Simulation summary

Calculations on sellaite (magnesium fluoride) with r2SCAN yield a first-neighbor distance r(Mg–F) of 1.98 Å.

With r2SCAN, we obtain for MgZnS<sub>2</sub> (P-4m2) a first-neighbor distance r(Zn–S) of 2.35 Å and a first-neighbor distance r(Mg–S) of 2.43 Å.